Computed values

| Formula | Space group | Functional | Remark | Result |
|---|---|---|---|---|
| WScGdO6 | P21, No. 4 | r2SCAN+U | - | conventional cell volume 459.0 Å³; number of atoms in the cell 36; volume per atom 12.75 Å³ |
| HgAsP | P3m1, No. 156 | AM05 | doubtful: it relaxed to a cell whose proportions differ from the given one's by over 8% | conventional cell volume 76.08 Å³; number of formula units Z 1 |
| α-Sn | Fd-3m, No. 227 | PBE | - | conventional cell volume (8 atoms) 294.4 Å³; volume per atom 36.80 Å³ |
| WCs3H7 | Fmm2, No. 42 | r²SCAN | - | conventional cell volume (44 atoms) 836.0 Å³ |
| Fe16Ni7ZnO32 | P1, No. 1 | r2SCAN+U | - | conventional cell volume 586.3 Å³; number of atoms in the cell 56 |
| Li3NiGa | R3m | r²SCAN | - | conventional cell volume (hexagonal axes, Z = 3) 204.3 Å³; volume per atom 13.62 Å³ |
| NaLiTaNbO6 | R3 | PBEsol | - | conventional cell volume (hexagonal axes) 340.3 Å³; number of atoms in the cell 30; volume per atom 11.34 Å³ |
| InAlLa2Ca4O2 | I4/mmm, No. 139 | LDA | - | conventional cell volume 453.0 Å³; number of formula units Z 2 |
| Mn2ZnSe4 | Fd-3m, No. 227 | PET-OMat-S (machine-learned potential) | - | conventional cell volume 1223 Å³; number of atoms in the cell 56 |
| GaBaGeSb3 | P21/m, No. 11 | PET-OMat-S (machine-learned potential) | - | conventional cell volume (Z = 2) 381.7 Å³ |
| Al5GaP6 | Pmm2, No. 25 | PBEsol | - | conventional cell volume 245.0 Å³; number of formula units Z 1 |
| SrZn2As2 | P-3m1 | HSE06 | - | conventional cell volume 113.2 Å³; number of formula units Z 1 |
| SrSnTi2O6 | P4mm | PBEsol | - | conventional cell volume 121.0 Å³; number of atoms in the cell 10 |
| ThCaI2Br4 | C2, No. 5 | PET-MAD-S 1.6+D3(BJ) (machine-learned potential) | - | conventional cell volume 621.4 Å³; number of atoms in the cell 16 |
| GaAl2InO6 | Cm, No. 8 | PBEsol | - | conventional cell volume 219.0 Å³; number of formula units Z 2 |
| RbC | Immm, No. 71 | WC | - | conventional cell volume (8 atoms) 234.8 Å³ |